First-principles data

AcRhAsN in P4/nmm; r²SCAN; net moment: 0.2 μB per formula unit
MgO4Ti2 in R3m; r²SCAN; total magnetic moment per formula unit: 0.00 μB
Gd2Tl in P63/mmc; PBEsol (remark: other calculations of this phase find no net moment); net magnetic moment: 15.03 μB/formula unit
Y5AlGe2 in Cmcm; r²SCAN; total spin moment: 0.00 μB per formula unit